Computed values

[r2SCAN] KSCN (Pbcm): Fröhlich electron-phonon coupling parameter for holes = 6.71, average LO phonon energy = 24 meV